Computed values

## ordered Cs0.25Na0.25K0.5I (space group P2/m)
r²SCAN results
lowest Γ-point phonon frequency excluding acoustic modes (imaginary reported as negative): 24.16 cm^-1